Computed values

Be₂GeSiP₄ (I4̄)
functional: r²SCAN
powder d_eff: 22.5 pm/V
largest second-harmonic generation d coefficient for all-parallel polarisations: 30.8 pm/V
Miller's ratio: 0.042 pm/V